DFT results

C₈H₆Cd₂I₄N₄ in P2₁/c was studied in r2SCAN+rVV10 shifted to the HSE06 gap, where its theoretical E_onset − E_g equals 0.05 eV, its threshold energy for direct absorption of 10 per micrometer equals 3.83 eV, its optical absorption coefficient for vertical transitions at a wavelength of 589 nm equals 0.00 per μm and its maximum theoretical PV efficiency for a 0.5-micrometer-thick absorber (direct absorption only) equals 13.2 %. Within r2SCAN shifted to the HSE06 gap, CuBr (copper monobromide) in P6₃/mmc is found to have a theoretical E_onset − E_g of 0.11 eV, a threshold energy for direct absorption of 10 per micrometer of 3.96 eV, an optical absorption coefficient for vertical transitions at a wavelength of 589 nm of 0.084 per μm and a maximum theoretical PV efficiency for a 0.5-micrometer-thick absorber (direct absorption only) of 18.1 %. AuAgRbBr₆ in P1 was studied in r2SCAN+rVV10 shifted to the HSE06 gap, where its theoretical E_onset − E_g equals 0.35 eV, its threshold energy for direct absorption of 10 per micrometer equals 1.54 eV, its optical absorption coefficient for vertical transitions at a wavelength of 589 nm equals 15 per μm and its maximum theoretical PV efficiency for a 0.5-micrometer-thick absorber (direct absorption only) equals 22.5 %. Within r2SCAN shifted to the HSE06 gap, RhSr₂H₅ in I4mm is found to have a theoretical E_onset − E_g of 0.17 eV, a threshold energy for direct absorption of 10 per micrometer of 1.42 eV, an optical absorption coefficient for vertical transitions at a wavelength of 589 nm of 13 per μm and a maximum theoretical PV efficiency for a 0.5-micrometer-thick absorber (direct absorption only) of 27.2 %. C30H24N4 in P-1 was studied in r2SCAN+rVV10 shifted to the HSE06 gap, where its theoretical E_onset − E_g equals 0.01 eV, its optical absorption coefficient for vertical transitions at a wavelength of 589 nm equals 0.13 per μm and its maximum theoretical PV efficiency for a 0.5-micrometer-thick absorber (direct absorption only) equals 11.6 %. NaFeO3 in R-3 was studied in r2SCAN+U shifted to the HSE06 gap, where its theoretical E_onset − E_g equals 0.16 eV, its threshold energy for direct absorption of 10 per micrometer equals 2.73 eV, its optical absorption coefficient for vertical transitions at a wavelength of 589 nm equals 0.00 per μm and its maximum theoretical PV efficiency for a 0.5-micrometer-thick absorber (direct absorption only) equals 7.7 %. Within r2SCAN shifted to the HSE06 gap, Rb3TlOs2O8 in P-3m1 is found to have a theoretical E_onset − E_g of 0.01 eV, a threshold energy for direct absorption of 10 per micrometer of 2.46 eV, an optical absorption coefficient for vertical transitions at a wavelength of 589 nm of 0.00 per μm and a maximum theoretical PV efficiency for a 0.5-micrometer-thick absorber (direct absorption only) of 13.2 %. Dy2SiAt2 in R-3m was studied in r2SCAN+rVV10 shifted to the HSE06 gap (remark: 4f levels left out), where its theoretical E_onset − E_g equals 0.47 eV, its threshold energy for direct absorption of 10 per micrometer equals 0.88 eV and its maximum theoretical PV efficiency for a 0.5-micrometer-thick absorber (direct absorption only) equals 5.8 %. Within r2SCAN+rVV10 shifted to the HSE06 gap, Cs4Na2BiP in P-6m2 is found to have a theoretical E_onset − E_g of 0.40 eV, a threshold energy for direct absorption of 10 per micrometer of 1.72 eV, an optical absorption coefficient for vertical transitions at a wavelength of 589 nm of 39 per μm and a maximum theoretical PV efficiency for a 0.5-micrometer-thick absorber (direct absorption only) of 19.7 %. Np₂LiRb₃S₆ in C2/m was studied in r2SCAN+rVV10 shifted to the HSE06 gap, where its theoretical E_onset − E_g equals 0.01 eV, its threshold energy for direct absorption of 10 per micrometer equals 3.56 eV, its optical absorption coefficient for vertical transitions at a wavelength of 589 nm equals 0.00 per μm and its maximum theoretical PV efficiency for a 0.5-micrometer-thick absorber (direct absorption only) equals 11.3 %. MnSrBaTe₃ in Pnma was studied in r2SCAN+rVV10 shifted to the HSE06 gap, where its theoretical E_onset − E_g equals 0.45 eV, its threshold energy for direct absorption of 10 per micrometer equals 2.96 eV, its optical absorption coefficient for vertical transitions at a wavelength of 589 nm equals 0.00 per μm and its maximum theoretical PV efficiency for a 0.5-micrometer-thick absorber (direct absorption only) equals 10.9 %. Within r2SCAN+U+rVV10 shifted to the HSE06 gap, CoS₂O₈ in C2/m is found to have a theoretical E_onset − E_g of 0.12 eV, a threshold energy for direct absorption of 10 per micrometer of 2.44 eV, an optical absorption coefficient for vertical transitions at a wavelength of 589 nm of 0.00 per μm and a maximum theoretical PV efficiency for a 0.5-micrometer-thick absorber (direct absorption only) of 12.9 %. Within r2SCAN shifted to the HSE06 gap, IrYLaO₆ in P3̄1c is found to have a theoretical E_onset − E_g of 0.30 eV, a threshold energy for direct absorption of 10 per micrometer of 2.28 eV, an optical absorption coefficient for vertical transitions at a wavelength of 589 nm of 0.68 per μm and a maximum theoretical PV efficiency for a 0.5-micrometer-thick absorber (direct absorption only) of 18.1 %. Within r2SCAN+rVV10 shifted to the HSE06 gap, C₁₃H₁₁ClN₂OPt in P1̄ is found to have a theoretical E_onset − E_g of 0.12 eV, a threshold energy for direct absorption of 10 per micrometer of 2.14 eV and a maximum theoretical PV efficiency for a 0.5-micrometer-thick absorber (direct absorption only) of 24.5 %. Within r2SCAN+U shifted to the HSE06 gap, Cu3TiO4 in P21/c is found to have a theoretical E_onset − E_g of 0.07 eV, a threshold energy for direct absorption of 10 per micrometer of 2.35 eV, an optical absorption coefficient for vertical transitions at a wavelength of 589 nm of 0.00 per μm and a maximum theoretical PV efficiency for a 0.5-micrometer-thick absorber (direct absorption only) of 16.3 %. Sc₂Te₃ (scandium sesquitelluride) in R3̄m was studied in r2SCAN shifted to the HSE06 gap+SOC, where its theoretical E_onset − E_g equals 0.81 eV, its threshold energy for direct absorption of 10 per micrometer equals 2.02 eV, its optical absorption coefficient for vertical transitions at a wavelength of 589 nm equals 14 per μm and its maximum theoretical PV efficiency for a 0.5-micrometer-thick absorber (direct absorption only) equals 11.3 %.